At the r2SCAN+U level, LiTl2UCl6 (P21/c) shows a field gradient Vzz (Li) of -0.012 ×10²¹ V/m², a field gradient's asymmetry (Li) of 0.54, a quadrupole coupling size (Li) of 0.011 MHz, a highest NQR line (Li) of 0.006 MHz, a field gradient Vzz (Tl) of -3.59 ×10²¹ V/m² and a field gradient's asymmetry (Tl) of 0.41.
According to r2SCAN + spin-orbit coupling, holes in Ca3GaAs3 (Pnma) (remark: The undoped crystal's own electrons and holes change the coefficient by 10 μV/K or more up to 10¹⁹ per cm³ at 900 K, and the second set's often at heavier doping and lower temperature too. Those values hang on the gap, and on giving electrons and holes the same relaxation time. r2SCAN usually makes a gap too narrow. HSE06 gives these bands a gap of 0.95 eV) has a Seebeck coefficient at 900 K (doping 1e+18 per cm³) of 11 μV/K, a Seebeck coefficient at 900 K (doping 1e+19 per cm³) of 363 μV/K, a Seebeck coefficient at 900 K (doping 1e+20 per cm³) of 208 μV/K and a Seebeck coefficient at 900 K (doping 1e+21 per cm³) of 79 μV/K.
At the HSE06 level, Bi$_{4}$Sc$_{11}$MoS$_{24}$ (No. 6) shows a theoretical band gap of 2.06 eV.
According to r2SCAN, Ba$_{5}$Pd$_{3}$ (No. 12) has a states at the Fermi level per eV per atom of its element (Ba 5d) of 0.69 and a states at the Fermi level per eV per atom of its element (Pd 4d) of 0.086.
According to r2SCAN+U, NaV$_{2}$O$_{4}$ (No. 15) has a shear modulus of 40 GPa and a Young's modulus of 103 GPa.
According to r2SCAN, Ag$_{3}$Mg$_{4}$Mo$_{6}$O$_{24}$ (No. 2) has an elastic constant (C45) of 0.3 GPa, an elastic constant (C46) of -2.6 GPa and an elastic constant (C56) of -1.8 GPa.
At the r2SCAN+U+rVV10 level, Cs3NaMnCl6 (R-3c) shows a mean Bader charge (Cs) of 0.86 e, a mean Bader charge (Na) of 0.89 e, a mean Bader charge (Mn) of 1.45 e and a mean Bader charge (Cl) of -0.82 e.
According to M11, a neutral Sr-on-Si antisite in SrSiO3 (Pm-3m) (40-atom cell) (remark: doubtful: the moment doesn't fit the electron count, so bands are partly filled on this k-mesh) has a theoretical widest gap near the Fermi level of 8.372 eV, a theoretical gap between filled and empty levels of 0.000 eV, a net spin moment of the cell of 0.500 μB and a largest spin moment on one atom of 0.045 μB.